Calculated properties

We ran r2SCAN on Sc3Zn8Zr (P3m1) and found that its number of 3d electrons per scandium atom in filled states is 2.1, its occupied Sc 3d band centre relative to EF is -1.45 eV, its number of 4d electrons per zirconium atom in filled states is 3.6, its occupied Zr 4d band centre relative to EF is -1.49 eV, its number of 3d electrons per zinc atom in filled states is 9.9 and its occupied Zn 3d band centre relative to EF is -7.40 eV.